1. strontium silver sulfide SrAg2S2 (space group #164), electrons in the conduction band: r2SCAN + spin-orbit coupling 900 K Seebeck coefficient when doped to 1e+18 carriers per cubic centimeter -439 uV/K, 900 K Seebeck coefficient when doped to 1e+19 carriers per cubic centimeter -248 uV/K, 900 K Seebeck coefficient when doped to 1e+20 carriers per cubic centimeter -96 uV/K
2. ordered GeSe0.2S0.8 (space group #12), hole transport: r2SCAN + spin-orbit coupling (remark: The undoped crystal's own electrons and holes change the coefficient by 10 μV/K or more up to 10¹⁸ per cm³ at 300 K, up to 10¹⁹ at 600 K and up to 10¹⁹ at 900 K, and the second set's often at heavier doping and lower temperature too. Those values hang on the gap, and on giving electrons and holes the same relaxation time. r2SCAN usually makes a gap too narrow. HSE06 gives these bands a gap of 0.14 eV) 900 K Seebeck coefficient when doped to 1e+18 carriers per cubic centimeter 43 uV/K, 900 K Seebeck coefficient when doped to 1e+19 carriers per cubic centimeter 75 uV/K, 900 K Seebeck coefficient when doped to 1e+20 carriers per cubic centimeter 120 uV/K